First-principles data

At the r²SCAN level, cubic RuMgRa2O6 (#225) shows an unscreened Drude plasma frequency ħω_p of 0.91 eV, a first (lowest) plasmon energy of 0.69 eV, a photon-energy span of the clear window above the plasmon of 0.22 eV, an αs (opaque sample) of 74 %, a daylight transmission at 10 nm thickness of 54 % and a mean interband ε″ (800–2500 nm) of 3.1.
At the r²SCAN level, tetragonal Sn3CoY (#107) shows an unscreened Drude plasma frequency ħω_p of 3.00 eV, a minimum principal-axis bare plasma energy ħω_p,min of 2.72 eV, a first (lowest) plasmon energy of 13.97 eV, an αs (opaque sample) of 41 %, a daylight transmission at 10 nm thickness of 20 % and an energy width ΔE of the hyperbolic window of 0.00 eV.
At the r²SCAN level, SrLa3O4Se3 (Amm2) shows an unscreened Drude plasma frequency ħω_p of 3.12 eV, a minimum principal-axis bare plasma energy ħω_p,min of 0.18 eV, a first (lowest) plasmon energy of 3.43 eV, a threshold photon energy ħω_ib for interband absorption of 0.84 eV, a photon-energy span of the clear window above the plasmon of 0.00 eV and an αs (opaque sample) of 69 %.
At the r2SCAN+rVV10 level, Ba4RhO2 (Cmcm) shows an unscreened Drude plasma frequency ħω_p of 2.15 eV, a minimum principal-axis bare plasma energy ħω_p,min of 0.93 eV, an αs (opaque sample) of 62 %, a daylight transmission at 10 nm thickness of 36 %, an energy width ΔE of the hyperbolic window of 0.41 eV and a mean interband ε″ (800–2500 nm) of 5.3.
According to r²SCAN, tetragonal MgSc4 (#87) has an unscreened Drude plasma frequency ħω_p of 2.65 eV, a minimum principal-axis bare plasma energy ħω_p,min of 2.52 eV, a first (lowest) plasmon energy of 12.30 eV, a negative of the ratio of the real to the imaginary part of the permittivity at 633 nm of 0.36, an αs (opaque sample) of 43 % and a daylight transmission at 10 nm thickness of 37 %.
At the r²SCAN level, orthorhombic Zn11Gd3 (#71) shows an unscreened Drude plasma frequency ħω_p of 3.81 eV, a minimum principal-axis bare plasma energy ħω_p,min of 3.53 eV, a first (lowest) plasmon energy of 13.23 eV, a negative of the ratio of the real to the imaginary part of the permittivity at 633 nm of 0.25, an αs (opaque sample) of 37 % and a daylight transmission at 10 nm thickness of 22 %.
At the r2SCAN+rVV10 level, orthorhombic YSe2S (#63) shows an unscreened Drude plasma frequency ħω_p of 7.11 eV, a minimum principal-axis bare plasma energy ħω_p,min of 0.31 eV, a first (lowest) plasmon energy of 3.49 eV, a photon-energy span of the clear window above the plasmon of 0.00 eV, a negative of the ratio of the real to the imaginary part of the permittivity at 633 nm of 4.2 and an αs (opaque sample) of 35 %.
At the r²SCAN level, cubic Sc3CSb (#221) shows an unscreened Drude plasma frequency ħω_p of 4.10 eV, a first (lowest) plasmon energy of 15.64 eV, an αs (opaque sample) of 54 %, a daylight transmission at 10 nm thickness of 45 % and a mean interband ε″ (800–2500 nm) of 18.